DFT results

Ge (R-3m, No. 166)
functional: DFT-PBEsol
unit cell volume (hexagonal axes): 56.96 Å³
number of atoms in the cell: 3

AgAlCu<sub>2</sub>O<sub>4</sub> (I-42m, No. 121)
functional: DFT-r2SCAN
cell volume (16 atoms): 179.5 Å³
volume per atom: 11.22 Å³

NaSiH3 (Pnma)
functional: DFT-r2SCAN
cell volume: 254.4 Å³
number of formula units Z: 4

Cr3S4 (Fd-3m)
functional: DFT-r2SCAN
volume of the unit cell: 1018 Å³
number of formula units Z: 8

Mn<sub>3</sub>RuZr<sub>2</sub> (Cmcm, No. 63)
functional: DFT-r2SCAN
cell volume (Z = 4): 390.2 Å³

CoPtSi<sub>2</sub> (Pmm2, No. 25)
functional: PET-OMat-S (machine-learned potential)
volume of the unit cell: 52.28 Å³
number of formula units Z: 1

Ag<sub>3</sub>Pd (Pnnm, No. 58)
functional: PET-OMat-S (machine-learned potential)
volume of the conventional unit cell: 136.6 Å³
number of formula units Z: 2

AgCd<sub>2</sub>Zn (Pm, No. 6)
functional: DFT-HSE06
volume of the conventional unit cell (Z = 1): 75.66 Å³
volume per atom: 18.92 Å³

Ba<sub>2</sub>HfO<sub>6</sub>Zr (Fm-3m, No. 225)
functional: DFT-r2SCAN
cell volume V: 586.3 Å³
number of atoms in the cell: 40

LiLu<sub>2</sub>NbO<sub>6</sub> (R3, No. 146)
functional: HSE03+SOC
unit cell volume (hexagonal axes, 30 atoms): 385.6 Å³

LaAlP2O6 (R-3m)
functional: DFT-r2SCAN
unit cell volume (hexagonal axes, 30 atoms): 345.9 Å³

Al<sub>4</sub>W<sub>5</sub> (P-3m1, No. 164)
functional: DFT-PBEsol
volume of the unit cell: 136.7 Å³
number of formula units Z: 1
volume per atom: 15.19 Å³

layered perovskite MoO<sub>4</sub>Sr<sub>2</sub> (I4/mmm, No. 139)
functional: DFT-PBEsol
cell volume V (Z = 2): 193.3 Å³
volume per atom: 13.81 Å³

CaNi<sub>2</sub>Si<sub>3</sub> (P4mm, No. 99)
functional: DFT-r2SCAN
unit cell volume: 270.5 Å³
number of atoms in the cell: 18

FeLaO<sub>5</sub>Sn (P2<sub>1</sub>, No. 4)
functional: r²SCAN+U+rVV10
unit-cell volume (32 atoms): 418.2 Å³

BaLa<sub>4</sub>Mg<sub>2</sub>O<sub>10</sub>Sr (I422, No. 97)
functional: DFT-PBEsol
unit cell volume: 534.3 Å³
number of formula units Z: 2